Simulation summary

DFT (PBEsol) predicts that Ni6Pd5Co [Pmm2, No. 25] (remark: another spin order may be lower) has a magnetic moment of 7.35 μB per formula unit.
r2SCAN meta-GGA predicts that AlPtMn [P63/mmc, No. 194] has a net magnetic moment of 4.01 μB/formula unit.
DFT (PBEsol) predicts that Li2MgAl2 [R-3m] has a net moment of 0.00 μB/formula unit.
HSE06 hybrid DFT predicts that V3Se2S2 [Cm, No. 8] (remark: doubtful: the cells may be in different spin or electronic states, so their differences needn't come from the stated change; another spin order may be lower) has a total magnetic moment of 2.00 μB/formula unit.
r2SCAN+rVV10 gives K2GeTeS2 [C2/m, No. 12] a total magnetic moment of 0.00 μB/formula unit.
r2SCAN meta-GGA predicts that D019 Mn3Ge has a total magnetic moment of 2.6 μB per formula unit.
DFT (PBEsol) predicts that Mo2V2SSe7 [P3m1, No. 156] (remark: another spin order may be lower) has a total magnetic moment per formula unit of 1.65 Bohr magnetons.
r2SCAN meta-GGA predicts that Os2MoTi [Fm-3m, No. 225] has a total spin moment per formula unit of 0.00 μB.
r2SCAN+rVV10 gives Al2TeS4 [P42/mnm, No. 136] a total spin moment of 0.00 μB/formula unit.
optB88-vdW predicts that TlRuBa2O6 [Fm-3m, No. 225] (remark: not the ground state) has a net magnetisation of 2.92 μB per formula unit.
r2SCAN meta-GGA predicts that LiDy2VO6 [Pm] (remark: 4f moments left out) has a magnetic moment of 0.00 μB/formula unit.
BEEF-vdW gives Ni3Co2 [Immm, No. 71] (remark: doubtful; another spin order may be lower) a net magnetic moment of 5.26 μB/formula unit.
r2SCAN meta-GGA predicts that W2Re2C3 [R-3m] has a net magnetisation of 0.00 μB per formula unit.
r2SCAN+D4 gives N2H4Se4Br4 [P-1, No. 2] a total spin moment of 0.00 μB/formula unit.
r2SCAN meta-GGA predicts that OsCo [Pmma, No. 51] has a total magnetic moment of 0.00 μB per formula unit.
r2SCAN meta-GGA predicts that Na2B5C2N3 [C2, No. 5] has a magnetic moment of 0.00 μB per formula unit.
r2SCAN meta-GGA predicts that Ba2LaInO5 [Ima2] has a magnetic moment per formula unit of 0.00 μB.
r2SCAN meta-GGA gives U2ScRh5B2 [P4/mbm] a net moment per formula unit of 4.82 μB.
DFT (PBE) gives CuCrAsCl [R3m] (remark: another spin order may be lower) a total spin moment per formula unit of 3.0 μB.
r2SCAN+U gives tetragonal spinel iron(II) chromite a total spin moment of 2.00 μB/formula unit.
r2SCAN+rVV10 predicts that cotunnite-type lead(II) bromide has a magnetic moment of 0.00 μB/formula unit.
DFT (PBE) predicts that CrTlCl3 [Cmcm, No. 63] has a net magnetic moment of 0.00 μB per formula unit.
r2SCAN meta-GGA predicts that BeCu6PdNi [I4mm, No. 107] has a magnetic moment of 0.00 μB per formula unit.
r2SCAN meta-GGA gives Mo2SrO6 [Pbcn, No. 60] (remark: the magnetic order is undecided) a total magnetic moment of 2.00 μB per formula unit.